Computed values

With r²SCAN+rVV10, we obtain for CoPtSi2W2 (space group R-3m) a unit cell volume (hexagonal axes) of 287.2 Å³ and a number of formula units Z of 3.